ZnPbGe4N2 (P-6m2, No. 187); optB88-vdW; cell volume (Z = 1) 148.4 Å³; volume per atom 18.55 Å³
Ca2GdSiBr3 (P4/mmm, No. 123); r²SCAN; cell volume 206.8 Å³; number of formula units Z 1